Simulation summary

1. hexagonal C₃Ca₃CoN₃ (space group P6₃/m): r2SCAN shifted to the HSE06 gap computed energy difference ΔE (absorption onset minus band gap) 0.48 eV, photon energy at which the direct absorption coefficient reaches 10 μm⁻¹ 2.34 eV, coefficient of direct absorption for 589 nm light 0.098 per μm, theoretical maximum power conversion efficiency of a 0.5 μm thick solar cell from direct absorption 14.2 %
2. trigonal Br₆FeIr (space group P-31c): r2SCAN+U+rVV10 shifted to the HSE06 gap computed energy difference ΔE (absorption onset minus band gap) 0.03 eV, photon energy at which the direct absorption coefficient reaches 10 μm⁻¹ 1.96 eV, coefficient of direct absorption for 589 nm light 15 per μm, theoretical maximum power conversion efficiency of a 0.5 μm thick solar cell from direct absorption 23.0 %
3. monoclinic Hg₂I₆In₂Pa (space group C2/m): r2SCAN+rVV10 shifted to the HSE06 gap computed energy difference ΔE (absorption onset minus band gap) 0.94 eV, photon energy at which the direct absorption coefficient reaches 10 μm⁻¹ 4.18 eV, coefficient of direct absorption for 589 nm light 0.00 per μm, theoretical maximum power conversion efficiency of a 0.5 μm thick solar cell from direct absorption 1.5 %
4. orthorhombic PaPbRbS₄ (space group Imma): r2SCAN+rVV10 shifted to the HSE06 gap computed energy difference ΔE (absorption onset minus band gap) 0.66 eV, photon energy at which the direct absorption coefficient reaches 10 μm⁻¹ 3.15 eV, coefficient of direct absorption for 589 nm light 0.00 per μm, theoretical maximum power conversion efficiency of a 0.5 μm thick solar cell from direct absorption 7.5 %
5. YAgSeS (space group Cmm2): r2SCAN shifted to the HSE06 gap computed energy difference ΔE (absorption onset minus band gap) 0.65 eV, photon energy at which the direct absorption coefficient reaches 10 μm⁻¹ 3.04 eV, coefficient of direct absorption for 589 nm light 0.0077 per μm, theoretical maximum power conversion efficiency of a 0.5 μm thick solar cell from direct absorption 8.7 %
6. CsCaPSe4 (space group P21/m): r2SCAN+rVV10 shifted to the HSE06 gap computed energy difference ΔE (absorption onset minus band gap) 0.41 eV, photon energy at which the direct absorption coefficient reaches 10 μm⁻¹ 3.44 eV, coefficient of direct absorption for 589 nm light 0.00 per μm, theoretical maximum power conversion efficiency of a 0.5 μm thick solar cell from direct absorption 4.4 %
7. tetragonal Br₄CsGeTl (space group I4mm): r2SCAN+rVV10 shifted to the HSE06 gap computed energy difference ΔE (absorption onset minus band gap) 0.01 eV, coefficient of direct absorption for 589 nm light 10 per μm, theoretical maximum power conversion efficiency of a 0.5 μm thick solar cell from direct absorption 29.6 %
8. SrYAuTe2Se (space group Cmcm): r2SCAN+rVV10 shifted to the HSE06 gap computed energy difference ΔE (absorption onset minus band gap) 0.49 eV, photon energy at which the direct absorption coefficient reaches 10 μm⁻¹ 2.54 eV, coefficient of direct absorption for 589 nm light 4.2 per μm, theoretical maximum power conversion efficiency of a 0.5 μm thick solar cell from direct absorption 19.2 %
9. trigonal CeCl₆NaTl (space group P-31c): r2SCAN+rVV10 shifted to the HSE06 gap computed energy difference ΔE (absorption onset minus band gap) 0.20 eV, photon energy at which the direct absorption coefficient reaches 10 μm⁻¹ 2.56 eV, coefficient of direct absorption for 589 nm light 0.021 per μm, theoretical maximum power conversion efficiency of a 0.5 μm thick solar cell from direct absorption 14.8 %
10. orthorhombic In₂O₅V (space group Pna2₁): r2SCAN+U shifted to the HSE06 gap computed energy difference ΔE (absorption onset minus band gap) 0.49 eV, photon energy at which the direct absorption coefficient reaches 10 μm⁻¹ 2.82 eV, coefficient of direct absorption for 589 nm light 0.00 per μm, theoretical maximum power conversion efficiency of a 0.5 μm thick solar cell from direct absorption 8.0 %
11. tetragonal Cl₅FRb₂Ru (space group I4mm): r2SCAN+rVV10 shifted to the HSE06 gap computed energy difference ΔE (absorption onset minus band gap) 1.23 eV, photon energy at which the direct absorption coefficient reaches 10 μm⁻¹ 3.31 eV, coefficient of direct absorption for 589 nm light 0.014 per μm, theoretical maximum power conversion efficiency of a 0.5 μm thick solar cell from direct absorption 2.3 %
12. trigonal BaGeO₆Ru (space group P312): r2SCAN shifted to the HSE06 gap computed energy difference ΔE (absorption onset minus band gap) 0.01 eV, photon energy at which the direct absorption coefficient reaches 10 μm⁻¹ 2.39 eV, coefficient of direct absorption for 589 nm light 4.3 per μm, theoretical maximum power conversion efficiency of a 0.5 μm thick solar cell from direct absorption 28.0 %
13. orthorhombic BaPb₄S₅ (space group Immm): r2SCAN+rVV10 shifted to the HSE06 gap computed energy difference ΔE (absorption onset minus band gap) 0.13 eV, photon energy at which the direct absorption coefficient reaches 10 μm⁻¹ 2.34 eV, coefficient of direct absorption for 589 nm light 6.5 per μm, theoretical maximum power conversion efficiency of a 0.5 μm thick solar cell from direct absorption 26.7 %
14. rhombohedral Cu₃FrK₂P₂ (space group R-3m): r2SCAN+rVV10 shifted to the HSE06 gap computed energy difference ΔE (absorption onset minus band gap) 0.05 eV, photon energy at which the direct absorption coefficient reaches 10 μm⁻¹ 2.44 eV, coefficient of direct absorption for 589 nm light 3.0 per μm, theoretical maximum power conversion efficiency of a 0.5 μm thick solar cell from direct absorption 22.6 %
15. monoclinic CaLi₂O₆Os (space group P2₁/c): r2SCAN shifted to the HSE06 gap computed energy difference ΔE (absorption onset minus band gap) 0.31 eV, photon energy at which the direct absorption coefficient reaches 10 μm⁻¹ 2.44 eV, coefficient of direct absorption for 589 nm light 0.00 per μm, theoretical maximum power conversion efficiency of a 0.5 μm thick solar cell from direct absorption 13.8 %
16. Cu2Cd3P10 (space group R3m): r2SCAN shifted to the HSE06 gap computed energy difference ΔE (absorption onset minus band gap) 0.19 eV, photon energy at which the direct absorption coefficient reaches 10 μm⁻¹ 2.09 eV, coefficient of direct absorption for 589 nm light 11 per μm, theoretical maximum power conversion efficiency of a 0.5 μm thick solar cell from direct absorption 24.7 %
17. orthorhombic Cs₂NbNiS₄ (space group Fddd): r2SCAN+rVV10 shifted to the HSE06 gap computed energy difference ΔE (absorption onset minus band gap) 0.03 eV, photon energy at which the direct absorption coefficient reaches 10 μm⁻¹ 3.66 eV, coefficient of direct absorption for 589 nm light 0.00 per μm, theoretical maximum power conversion efficiency of a 0.5 μm thick solar cell from direct absorption 6.5 %
18. triclinic CFeO₇S (space group P-1): r2SCAN+U+rVV10 shifted to the HSE06 gap computed energy difference ΔE (absorption onset minus band gap) 0.01 eV, photon energy at which the direct absorption coefficient reaches 10 μm⁻¹ 2.42 eV, coefficient of direct absorption for 589 nm light 0.00 per μm, theoretical maximum power conversion efficiency of a 0.5 μm thick solar cell from direct absorption 14.2 %
19. monoclinic I₆NbSn (space group C2/m): r2SCAN+rVV10 shifted to the HSE06 gap computed energy difference ΔE (absorption onset minus band gap) 0.13 eV, photon energy at which the direct absorption coefficient reaches 10 μm⁻¹ 1.40 eV, coefficient of direct absorption for 589 nm light 12 per μm, theoretical maximum power conversion efficiency of a 0.5 μm thick solar cell from direct absorption 25.9 %
20. CsSrHgF6 (space group Imma): r2SCAN shifted to the HSE06 gap computed energy difference ΔE (absorption onset minus band gap) 0.02 eV, photon energy at which the direct absorption coefficient reaches 10 μm⁻¹ 2.27 eV, coefficient of direct absorption for 589 nm light 0.00 per μm, theoretical maximum power conversion efficiency of a 0.5 μm thick solar cell from direct absorption 14.3 %
21. rhombohedral NiO₁₂P₃SrTi (space group R3): r2SCAN+U shifted to the HSE06 gap computed energy difference ΔE (absorption onset minus band gap) 0.00 eV, photon energy at which the direct absorption coefficient reaches 10 μm⁻¹ 1.10 eV, coefficient of direct absorption for 589 nm light 6.4 per μm, theoretical maximum power conversion efficiency of a 0.5 μm thick solar cell from direct absorption 32.3 %
22. C22H16N2O2 (space group P-1): r2SCAN+rVV10 shifted to the HSE06 gap computed energy difference ΔE (absorption onset minus band gap) 0.19 eV, photon energy at which the direct absorption coefficient reaches 10 μm⁻¹ 2.14 eV, theoretical maximum power conversion efficiency of a 0.5 μm thick solar cell from direct absorption 13.8 %
23. tetragonal ClF₆Rb₂ (space group I4/mmm): r2SCAN shifted to the HSE06 gap computed energy difference ΔE (absorption onset minus band gap) 0.01 eV, photon energy at which the direct absorption coefficient reaches 10 μm⁻¹ 2.27 eV, coefficient of direct absorption for 589 nm light 2.4 per μm
24. In4AtBr3 (space group Cmmm): r2SCAN+rVV10 shifted to the HSE06 gap computed energy difference ΔE (absorption onset minus band gap) 0.19 eV, photon energy at which the direct absorption coefficient reaches 10 μm⁻¹ 2.41 eV, coefficient of direct absorption for 589 nm light 6.2 per μm, theoretical maximum power conversion efficiency of a 0.5 μm thick solar cell from direct absorption 28.1 %
25. triclinic Cl₆Np₂Rb (space group P-1): r2SCAN+rVV10 shifted to the HSE06 gap computed energy difference ΔE (absorption onset minus band gap) 0.11 eV, photon energy at which the direct absorption coefficient reaches 10 μm⁻¹ 3.26 eV, coefficient of direct absorption for 589 nm light 0.00 per μm, theoretical maximum power conversion efficiency of a 0.5 μm thick solar cell from direct absorption 11.5 %
26. tetragonal F₆HgNaRb₂ (space group I4/mmm): r2SCAN shifted to the HSE06 gap computed energy difference ΔE (absorption onset minus band gap) 0.08 eV, photon energy at which the direct absorption coefficient reaches 10 μm⁻¹ 1.46 eV, coefficient of direct absorption for 589 nm light 0.17 per μm, theoretical maximum power conversion efficiency of a 0.5 μm thick solar cell from direct absorption 23.2 %
27. monoclinic ErNdRb₂Te₄ (space group P2/m): r2SCAN+rVV10 shifted to the HSE06 gap (remark: 4f levels left out) computed energy difference ΔE (absorption onset minus band gap) 0.74 eV, photon energy at which the direct absorption coefficient reaches 10 μm⁻¹ 2.82 eV, coefficient of direct absorption for 589 nm light 0.14 per μm, theoretical maximum power conversion efficiency of a 0.5 μm thick solar cell from direct absorption 10.4 %
28. monoclinic FO₄PW (space group C2/c): r2SCAN+U shifted to the HSE06 gap computed energy difference ΔE (absorption onset minus band gap) 0.17 eV, photon energy at which the direct absorption coefficient reaches 10 μm⁻¹ 4.06 eV, coefficient of direct absorption for 589 nm light 0.049 per μm, theoretical maximum power conversion efficiency of a 0.5 μm thick solar cell from direct absorption 6.5 %
29. orthorhombic Ca₂Sb₂Zn (space group Pnma): r2SCAN+rVV10 shifted to the HSE06 gap computed energy difference ΔE (absorption onset minus band gap) 0.33 eV, photon energy at which the direct absorption coefficient reaches 10 μm⁻¹ 2.21 eV, coefficient of direct absorption for 589 nm light 6.6 per μm, theoretical maximum power conversion efficiency of a 0.5 μm thick solar cell from direct absorption 12.4 %
30. monoclinic Cm₃Re₂O₁₀ (space group C2/m): r2SCAN shifted to the HSE06 gap computed energy difference ΔE (absorption onset minus band gap) 0.18 eV, photon energy at which the direct absorption coefficient reaches 10 μm⁻¹ 1.41 eV, coefficient of direct absorption for 589 nm light 10 per μm, theoretical maximum power conversion efficiency of a 0.5 μm thick solar cell from direct absorption 27.1 %
31. trigonal CaSb₂Sr₂ (space group P-3m1): r2SCAN+rVV10 shifted to the HSE06 gap computed energy difference ΔE (absorption onset minus band gap) 0.59 eV, photon energy at which the direct absorption coefficient reaches 10 μm⁻¹ 1.88 eV, coefficient of direct absorption for 589 nm light 20 per μm, theoretical maximum power conversion efficiency of a 0.5 μm thick solar cell from direct absorption 17.3 %
32. trigonal Cu₂F₉NaRb₃ (space group P-3m1): r2SCAN shifted to the HSE06 gap computed energy difference ΔE (absorption onset minus band gap) 0.06 eV, photon energy at which the direct absorption coefficient reaches 10 μm⁻¹ 1.04 eV